DFT results

Crystal & Symmetry & Case & Theory & Remark & Result \\
\hline
Ca2Sn2AsP & P4mm & - & r2SCAN+rVV10 & - & cell volume per atom 26.0 Å^3/atom \\
Zr2Br3Cl3 & P-62m & - & r2SCAN+rVV10 & - & Zr-projected ⟨ω$_{ph}$⟩ 170 cm-1; Br-projected ⟨ω$_{ph}$⟩ 114 cm-1; Cl-projected ⟨ω$_{ph}$⟩ 180 cm-1 \\
Cu$_{2}$LaAs$_{2}$ & P4/nmm, #129 & - & r²SCAN & - & La-5d N(E$_{F}$) per eV per La atom 0.18; La-4f N(E$_{F}$) per eV per La atom 0.10; Cu-3d N(E$_{F}$) per eV per Cu atom 0.048; As-4s N(E$_{F}$) per eV per As atom 0.016; As-4p N(E$_{F}$) per eV per As atom 0.18 \\
Cr$_{2}$MnK$_{2}$Se$_{6}$ & C2/m, #12 & - & r2SCAN+rVV10 & - & Mn NQCC (absolute value) 6.41 MHz; Mn NQR frequency ν$_{NQR}$ (highest line) 1.86 MHz; principal component of the electric field gradient at the chromium site 0.88 ×10²¹ V/m²; EFG asymmetry parameter η at the Cr site 0.16; Cr NQCC (absolute value) 3.18 MHz; Cr NQR frequency ν$_{NQR}$ (highest line) 1.60 MHz \\
Ni$_{3}$YLa & Cmcm, #63 & - & r²SCAN & - & n(Ni 3d) per atom summed over filled states 8.9; E$_{F}$-referenced center of mass of the occupied Ni 3d partial DOS -1.98 eV \\
OsRuAcSi$_{2}$ & I$\bar{4}$m2, #119 & - & r²SCAN & - & σ$_{abs}$/V for a small spherical nanoparticle in water at λ = 400–700 nm 15 μm²/μm³; σ$_{abs}$/V for a small spherical nanoparticle in water at λ = 700–1350 nm 8.1 μm²/μm³ \\
Mg$_{6}$SeS$_{5}$ & C2/m, #12 & Mg interstitial (Mg$_\text{i}$) & r2SCAN with HSE06 band edges & further charges may be stable & transition level ε(1+/2+) measured from the VBM 2.98 eV; transition level ε(1+/2+) measured down from the CBM 0.55 eV \\
MgCr2Te4 & Fd-3m & - & HSE06 & - & high-frequency relative permittivity 10.2; real part of the refractive index 3.19; refractive index anisotropy (Δn) 0.000; normal-incidence reflectance below the band gap 0.273; electronic part of the polarisability (α$_{el}$) 34.8 Å³ per formula unit \\
Sn$_{2}$ZnCdCu$_{4}$S$_{8}$ & P$\bar{4}$2m, #111 & - & HSE06 + SOC & - & undoped thermopower S at 600 K with relaxation time inversely proportional to the DOS -928 uV/K; undoped thermopower S at 900 K with relaxation time inversely proportional to the DOS -609 uV/K \\
Sn$_{2}$Sr$_{6}$O & P$\bar{3}$m1, #164 & - & SOGGA & - & ΔH$_{f}$ -1.00 eV per atom \\
ZnInAlTe4 & I-4 & - & r2SCAN+rVV10 & - & C11 50.2 GPa; C12 22.4 GPa; C13 27.5 GPa; C33 49.4 GPa; C44 27.8 GPa; C66 24.5 GPa \\
PaCr$_{2}$Li$_{3}$Se$_{6}$ & C2/m, #12 & - & r²SCAN & - & principal component of the electric field gradient at the chromium site -0.27 ×10²¹ V/m²; EFG asymmetry parameter η at the Cr site 0.42; Cr NQCC (absolute value) 0.993 MHz; Cr NQR frequency ν$_{NQR}$ (highest line) 0.511 MHz \\
amorphous Si95Zr5 oxynitride with 23% N & - & - & r2SCAN+rVV10 & a learned potential made the glass; this method failed its lab check; its conductivities tend to be low & thermal conductivity (Allen-Feldman, 100 K) 0.432 W/m·K; thermal conductivity (Allen-Feldman, 150 K) 0.632 W/m·K; thermal conductivity (Allen-Feldman, 200 K) 0.776 W/m·K; thermal conductivity (Allen-Feldman, 250 K) 0.884 W/m·K; thermal conductivity (Allen-Feldman, 400 K) 1.08 W/m·K; thermal conductivity (Allen-Feldman, 500 K) 1.15 W/m·K \\
SnCuTi & P6$_{3}$mc, #186 & - & r²SCAN & - & rms displacement of Ti along c at 298 K 0.080 Å; u$_{rms}$ of Ti perpendicular to c at 298 K 0.078 Å; rms displacement of Cu along c at 298 K 0.132 Å; u$_{rms}$ of Cu perpendicular to c at 298 K 0.085 Å; rms displacement of Sn along c at 298 K 0.091 Å; u$_{rms}$ of Sn perpendicular to c at 298 K 0.074 Å \\
In$_{2}$Ca$_{3}$As$_{4}$ & Pnnm, #58 & at 600 kelvin & r2SCAN+rVV10 & - & lattice thermal conductivity along the a axis within a single 100 nm grain 0.61 W/m·K; single-grain lattice thermal conductivity κ$_{l}$ (b axis, 100 nm grain) 0.78 W/m·K; lattice thermal conductivity along the c axis within a single 100 nm grain 1.3 W/m·K \\
Ir$_{3}$RuNi & P2$_{1}$/m, #11 & - & r²SCAN & - & principal component of the electric field gradient at the nickel site -0.48 ×10²¹ V/m²; Ni NQCC (absolute value) 1.87 MHz; Ni NQR frequency ν$_{NQR}$ (highest line) 0.943 MHz; principal component of the electric field gradient at the ruthenium site 2.01 ×10²¹ V/m²; EFG asymmetry parameter η at the Ru site 0.33 \\